First-principles data

When TaAs (space group I4<sub>1</sub>md, #109) is calculated with r2SCAN, the total magnetic moment per formula unit is 0.00 μB.

When HgMoRb<sub>2</sub>F<sub>6</sub> (space group Fm-3m, #225) is calculated with PW91 (remark: another spin order may be lower), the total magnetic moment per formula unit is 2.0 μB.